Computed values

Q: What does DFT (r2SCAN) give for Cu3 Ni1 Pd12 [P4/mmm, No. 123]?
A: The unit-cell volume (Z = 1) is 225.8 Å³ and the volume per atom is 14.11 Å³.

Task: estimate the GFN1-xTB (tight binding) result for Mo4 S3 Se4 Te1 [P3m1, No. 156] (remark: doubtful: it relaxed to a cell whose proportions differ from the given one's by over 8%).
Answer: volume of the conventional unit cell (12 atoms) 229.6 Å³

Q: What does DFT (PBEsol) give for Cd1 Mg1 Se1 Te1 [I212121, No. 24]?
A: The cell volume V is 485.1 Å³, the number of atoms in the cell is 16 and the volume per atom is 30.32 Å³.

Task: estimate the PET-MAD-S 1.6+D3(BJ) (machine-learned potential) result for Bi1 F2 N2 Sb1 [C2/c, No. 15].
Answer: unit cell volume (Z = 4) 348.9 Å³

Task: estimate the DFT (PBEsol) result for Al2 Cu1 Pd6 [Fmmm, No. 69].
Answer: unit cell volume (36 atoms) 499.4 Å³

Q: What does DFT (PBEsol) give for Mn [Fm-3m]?
A: The conventional cell volume (4 atoms) is 41.39 Å³.

Q: What does DFT (r2SCAN) give for Mo1 Pd3 Rh5 [Imm2, No. 44]?
A: The volume of the unit cell is 255.7 Å³ and the number of formula units Z is 2.

Task: estimate the DFT (LDA) result for rock-salt niobium mononitride.
Answer: conventional cell volume 82.74 Å³ and number of formula units Z 4

Task: estimate the DFT (PBE) result for WC-type tantalum mononitride.
Answer: volume of the unit cell (2 atoms) 21.84 Å³

Q: What does DFT (PBEsol) give for Ca2 Ga4 S5 Se3 [Pm, No. 6]?
A: The conventional cell volume is 315.5 Å³ and the number of atoms in the cell is 14.

Q: What does DFT (PBEsol) give for C4 Nb4 V1 [I4/m, No. 87]?
A: The volume of the unit cell (Z = 2) is 209.1 Å³ and the volume per atom is 11.62 Å³.

Task: estimate the DFT (r2SCAN) result for Cu3 Ti1 Zr2 [P63/mmc, No. 194].
Answer: unit-cell volume (12 atoms) 191.8 Å³

Task: estimate the DFT (PBEsol) result for Ga2 Hf6 Pd1 [P-62m, No. 189].
Answer: volume of the conventional unit cell (9 atoms) 174.6 Å³

Task: estimate the DFT (PBE) result for Nb1 Sc1 Y2 [Pmm2, No. 25].
Answer: unit-cell volume 103.8 Å³, number of atoms in the cell 4 and volume per atom 25.95 Å³

Task: estimate the DFT (r2SCAN) result for Cu1 F3 Fr1 [C2/c, No. 15].
Answer: unit cell volume (20 atoms) 379.8 Å³ and volume per atom 18.99 Å³

Task: estimate the DFT (r2SCAN) result for Hf2 Rh2 Zr7 [C2/m, No. 12].
Answer: unit cell volume 473.7 Å³ and number of formula units Z 2